First-principles data

formula & symmetry & theory & result \\
\hline
yttrium niobium oxide (YNbO$_4$) & P4/nbm, tetragonal & r²SCAN & conventional cell volume (12 atoms) 145.8 Å³ \\
monoclinic CoAs$_2$ & - & optB88-vdW & conventional cell volume 193.3 Å³; number of formula units Z 4 \\
calcium osmium fluoride (CaOsF$_6$) & R-3, rhombohedral & r²SCAN & conventional cell volume (hexagonal axes) 366.5 Å³; number of formula units Z 3; volume per atom 15.27 Å³ \\
cadmium iron molybdenum oxide (CdFe$_2$Mo$_2$O$_{10}$) & P2$_1$/c, monoclinic & r2SCAN+U & conventional cell volume (Z = 4) 775.8 Å³; volume per atom 12.93 Å³ \\
NbW$_4$ intermetallic & I4/m, tetragonal & HSE & conventional cell volume 161.4 Å³; number of formula units Z 2; volume per atom 16.14 Å³ \\
rubidium potassium mercury fluoride (Rb$_2$KHg$_2$F$_7$) & I4/mmm, tetragonal & r²SCAN & conventional cell volume 467.5 Å³; number of formula units Z 2; volume per atom 19.48 Å³ \\
Ti$_2$Ag intermetallic & I4/mmm, tetragonal & r2SCAN0 & conventional cell volume (6 atoms) 101.6 Å³; volume per atom 16.93 Å³ \\
silver copper indium telluride (AgCuIn$_2$Te$_4$) & I-42m, tetragonal & PET-OMat-S (machine-learned potential) & conventional cell volume (Z = 2) 528.4 Å³ \\